At the r2SCAN level, RhScSb (space group F-43m) shows a λ_ep of 0.48, a proportion of the total e-ph coupling strength λ carried by the three lowest-lying branches of 34 %, a SC transition temperature (Tc) of 0.96 K, a T_c (anisotropic) of 1.0 K, a T_c^McMillan of 1.1 K and a Tc (Allen-Dynes) of 1.1 K.
According to PBEsol, Co5Pt4 (space group I4/mmm) has a λ_ep (minority spin) of 0.83 and a transport e-ph coupling strength of minority-spin electrons of 0.86.
According to PBEsol + SOC, Hf4CN3 (space group Pm-3m) has a λ_ep of 0.55, a proportion of the total e-ph coupling strength λ carried by the three lowest-lying branches of 20 %, a SC transition temperature (Tc) of 3.1 K, a T_c (anisotropic) of 3.3 K, a T_c^McMillan of 3.8 K and a Tc (Allen-Dynes) of 3.9 K.
At the PBEsol level, Fe8Pt (space group I4/mmm) shows a λ_ep (minority spin) of 0.49 and a transport e-ph coupling strength of minority-spin electrons of 0.45.
According to r2SCAN, Zn3Ba (space group Pmmn) has a λ_ep of 0.74, a proportion of the total e-ph coupling strength λ carried by the three lowest-lying branches of 30 %, a SC transition temperature (Tc) of 2.8 K, a T_c (anisotropic) of 3.0 K, a T_c^McMillan of 3.1 K and a Tc (Allen-Dynes) of 3.2 K.
At the PBEsol level, Ga4Co5Fe (space group P4/mmm) shows a λ_ep (minority spin) of 0.11 and a transport e-ph coupling strength of minority-spin electrons of 0.089.
At the r2SCAN level, SrYRh4 (space group F-43m) shows a λ_ep of 0.43, a proportion of the total e-ph coupling strength λ carried by the three lowest-lying branches of 14 %, a SC transition temperature (Tc) of 0.48 K, a T_c (anisotropic) of 0.47 K, a T_c^McMillan of 0.53 K and a Tc (Allen-Dynes) of 0.54 K.
According to r2SCAN, boron carbide (B13C2) has a λ_ep of 0.78, a proportion of the total e-ph coupling strength λ carried by the three lowest-lying branches of 15 %, a SC transition temperature (Tc) of 27 K, a T_c (anisotropic) of 29 K, a T_c^McMillan of 28 K and a Tc (Allen-Dynes) of 30 K.